Simulation summary

r2SCAN gives Mn2Al (space group I4/mmm, #139) a distance to the convex hull of 38 meV per atom, a cohesive energy of the solid of 3.54 eV per atom, a DOS(EF) of 0.77 per eV per atom, an unrenormalised electronic heat capacity coefficient of 5.43 mJ/(mol K²) and a density ρ of 5.61 g/cm3.
r2SCAN predicts that NiPt5Ga2 (space group Pbam, #55) has a distance to the convex hull of 12 meV per atom, a cohesive energy of the solid of 5.30 eV per atom, a DOS(EF) of 0.45 per eV per atom, an unrenormalised electronic heat capacity coefficient of 8.48 mJ/(mol K²), a density ρ of 16.92 g/cm3 and a DFT+SOC formation energy of -0.436 eV per atom.
r2SCAN gives La3Mg2Rh3 (space group P63/mcm) a distance to the convex hull of 69 meV per atom, a cohesive energy of the solid of 4.54 eV per atom, a DOS(EF) of 0.58 per eV per atom, an unrenormalised electronic heat capacity coefficient of 10.88 mJ/(mol K²) and a density ρ of 7.08 g/cm3.
PBEsol predicts that BAl4As4Sb (space group Imm2) has a frequency of the lowest Γ-point optical mode (negative values denote imaginary frequencies) of 47.86 cm^-1, an isotropically averaged linear thermal expansion coefficient (TEC) at 300 K of 3.222 ×10⁻⁶ K⁻¹, a mean Gruneisen parameter ⟨γ⟩ (300 K) of 0.436, a CP(T = 300 K) of 218.2 J/(mol K) and an absolute entropy at 298.15 K of 284.0 J/(mol K).
r2SCAN gives VW3P8 (space group Cm, #8) a distance to the convex hull of 22 meV per atom, a cohesive energy of the solid of 5.10 eV per atom, a DOS(EF) of 0.25 per eV per atom, an unrenormalised electronic heat capacity coefficient of 7.1 mJ/(mol K²), a density ρ of 8.13 g/cm3 and a DFT+SOC formation energy of -0.442 eV per atom.
r2SCAN gives Sn-doped Au7In3 (Sn on 4/18 In sites) a relative volume change upon formation from the pure elements of -3.56 %, a heat of formation (ΔH_form) of -0.1407 eV/atom and an energy above the convex hull of competing phases of 0.0175 eV/atom.
r²SCAN+rVV10 gives Rb3ZnBr6 (space group Cmc21, #36) a distance to the convex hull of 87 meV per atom, a cohesive energy of the solid of 2.77 eV per atom, a DOS(EF) of 0.05 per eV per atom, an unrenormalised electronic heat capacity coefficient of 1.3 mJ/(mol K²) and a density ρ of 3.41 g/cm3.
r2SCAN predicts that NbRhPt14 (space group P4/mmm, #123) has a distance to the convex hull of 34 meV per atom, a cohesive energy of the solid of 5.92 eV per atom, a DOS(EF) of 1.31 per eV per atom, an unrenormalised electronic heat capacity coefficient of 49.3 mJ/(mol K²), a density ρ of 19.87 g/cm3 and a DFT+SOC formation energy of -0.196 eV per atom.